Simulation summary

- YTe$_{3}$ (space group Cmcm): vdW-DF3-opt2 exfoliation energy normalised by in-plane area 24.25 meV/Å²
- a-Ta$_{0.9}$Pr$_{0.1}$O$_{2.4}$ on a Si substrate: DFT-r2SCAN (remark: a learned potential made the glass; this method failed its lab check) density of the dielectric 6.926 g/cm³, ion-clamped dielectric constant of the insulator 3.963